Simulation summary

We ran r2SCAN+U+rVV10 on CaCo2Mn4O12 (C2, monoclinic) and found that its effective mass of holes within the layers is 3.1 mₑ, its mdh* is 11 mₑ, its effective density of states at the valence band edge at 300 K is 8.6e+20 per cm³, its E(VB) − E(VB−1) in the spin channel of the valence-band maximum is 0.22 eV and its absolute VBM↑–VBM↓ separation is 0.45 eV.